1. fluorite-type AuGa$_{2}$, at 5 gigapascals: WC (remark: without LO-TO splitting) maximum zone-center phonon frequency (no LO-TO splitting) 170 cm^-1